First-principles data

Q: What does r2SCAN give for BSi2Ti6 (P-62m, no. 189)?
A: The resistivity at 300 K of a square wire 8 nm wide in r2SCAN is 18.8 μΩ cm.

Task: estimate the r2SCAN result for Al5Si (aluminum silicide) (P4/mmm, no. 123).
Answer: resistivity at 300 K of a square wire 8 nm wide in r2SCAN 10.5 μΩ cm